Crystal	Symmetry	Case	Method	Surface electron affinity [eV]
ScInZnSe3	P2_1/m, monoclinic	(100) face, slab thickness = 14.6 Å	HSE06	3.51
PtGeTe	P2_13, cubic	(001) face, slab thickness = 12.5 Å	HSE06	4.74
La5Si3N9	Cmce, orthorhombic	(110) face, top layer a half-occupied layer of La4N4, then La, from the bulk band edges	r2SCAN	0.32
CsEuBr3	Pnma, orthorhombic	(100) face, top layer 2 Br, then Cs, from the bulk band edges	r2SCAN+rVV10	2.41
HfTiO4	P2/c	(010) surface, ending in 2 O over Ti, from the bulk band edges	HSE06	3.71
Ba3NiTa2O9	P-3m1	(0001) surface, ending in half a plane of Ni over Ba, from the bulk band edges	r2SCAN+U	0.66
MgNiO2	P4/mmm	(110) surface, ending in MgNiO2 over MgNiO2, from the bulk band edges	r2SCAN+U	1.59
K2PdF4	C2/m	(110) surface, 5.0 Å film	r2SCAN	2.30
Zn8TeSe7	F-43m	(110) surface, ending in Zn4Se4 over Zn4TeSe3, from the bulk band edges	HSE06	3.94
ordered MgSn0.5Si0.5As2	I-4, tetragonal	(110) face, top layer As, then MgSn, from the bulk band edges	r2SCAN+rVV10	3.78
C8H6Br2Cl2CuN4	P21/c	(011) surface, ending in Cl over N, half a plane of C2H2, C, Cl and C, from the bulk band edges	HSE06	4.08
ordered Cd0.5Hg0.5S0.25Te0.75	Cm, monoclinic	(010) face, slab thickness = 9.0 Å	HISS	4.03